Computed values

Compound	Space group	System	Method	Remark	Result
rhombohedral AgBi$_{5}$Te$_{2}$	#166	-	r2SCAN+rVV10	-	B$_{0}$ 37 GPa
hexagonal Zr$_{6}$NiGa$_{2}$	#189	-	OFR2	-	DOS near E$_{F}$ (about ±0.2 eV) 1.126 states/eV per atom
trigonal Mg$_{3}$Pd$_{2}$Zn$_{2}$Ga$_{4}$	#164	-	r2SCAN meta-GGA	-	Re(ε) at 633 nm -10; imaginary part of the dielectric constant at a wavelength of 633 nm 13
AuPS2	Pm	-	r2SCAN and r2SCAN+rVV10	signs depend on the cell's orientation	electronic EO coefficient r$_{42}$^el -0.90 pm/V; electronic EO coefficient r$_{31}$^el -2.50 pm/V; electronic EO coefficient r$_{53}$^el -1.92 pm/V; electronic EO coefficient r$_{11}$^el 1.38 pm/V; electronic EO coefficient r$_{23}$^el -0.65 pm/V; electronic EO coefficient r$_{62}$^el -0.36 pm/V
CaRh$_{0.25}$Sn$_{0.75}$O$_{3}$	#62	randomly substituted solid solution	r2SCAN meta-GGA	-	formation energy per atom -2.33 eV per atom
CaCl2-type CaBr$_{2}$	-	-	r2SCAN+rVV10	-	Br 4p electron count per atom (filled states) 5.8; barycentre of the filled part of the Br 4p band referenced to the valence band edge E$_{v}$ -1.20 eV
Na2InSbI6	R3	-	r2SCAN meta-GGA	-	wavenumber of the lowest-lying optical phonon at the Brillouin zone centre (negative if imaginary) 30.49 cm^-1
cubic Mg$_{2}$RhAg	#225	-	r2SCAN meta-GGA	-	unscreened Drude plasma energy 6.70 eV; lowest volume plasmon energy E$_{p}$ 10.97 eV; localized surface plasmon resonance quality factor −ε$_{1}$/ε$_{2}$ at 633 nm 0.95; total solar absorptance of an opaque surface 30 %; T$_{vis}$ of a 10 nm film 41 %; avg. Im ε$_{inter}$ for λ from 800 to 2500 nm 20
rhombohedral Lu$_{2}$IrNi$_{3}$	#166	-	TM	-	computed band-gap energy 0.00 eV
monoclinic Sn$_{4}$TeSe$_{2}$S	#10	positive charge carriers (holes)	HSE06 with spin–orbit coupling	-	Seebeck coefficient α for a doping density of 1e+18/cm³ at 600 K -31 μV K⁻¹; Seebeck coefficient α for a doping density of 1e+19/cm³ at 600 K -21 μV K⁻¹; Seebeck coefficient α for a doping density of 1e+20/cm³ at 600 K 84 μV K⁻¹; Seebeck coefficient α for a doping density of 1e+21/cm³ at 600 K 73 μV K⁻¹
orthorhombic Rh$_{14}$IrZn	#38	-	r2SCAN meta-GGA	-	worst-axis ρ$_{0λ}$ 9.68 ×10⁻¹⁶ Ω m²
tetragonal Pu$_{2}$RuAg	#123	-	r2SCAN meta-GGA	-	Re(ε) at 633 nm 0.47; imaginary part of the dielectric constant at a wavelength of 633 nm 24
LaAlO$_{3}$ glass	-	-	r2SCAN+rVV10	a learned potential made the glass	harmonic vibrational heat capacity per unit mass at 100 K 0.189 kJ/(kg K); harmonic vibrational heat capacity per unit mass at 150 K 0.277 kJ/(kg K); harmonic vibrational heat capacity per unit mass at 200 K 0.345 kJ/(kg K); harmonic vibrational heat capacity per unit mass at 250 K 0.397 kJ/(kg K); harmonic vibrational heat capacity per unit mass at 300 K 0.435 kJ/(kg K); harmonic vibrational heat capacity per unit mass at 400 K 0.486 kJ/(kg K)
trigonal BiMnSbO$_{6}$	#163	-	r2SCAN+U	-	Curie–Weiss temperature -30 K
Nb2P5	Pnma	-	r2SCAN meta-GGA	-	400–700 nm absorption cross section per volume of a sphere in water in the small-particle limit 7.8 μm²/μm³; 700–1350 nm absorption cross section per volume of a sphere in water in the small-particle limit 4.1 μm²/μm³
monoclinic RuO(PO$_{4}$)	#15	temp. 600 K	r2SCAN meta-GGA	-	lattice thermal conductivity 5.0 W/mK; κ$_{lat}$ without phonon-isotope scattering 5.0 W/mK; lattice thermal conductivity including grain-boundary scattering (100 nm grains) 4.1 W/mK; thermal diffusivity due to phonons 1.6 mm²/s; constant-volume volumetric heat capacity ρc_v 3.09 MJ/(m³ K); heat-capacity-weighted mean anharmonic linewidth relative to frequency (%) 3.6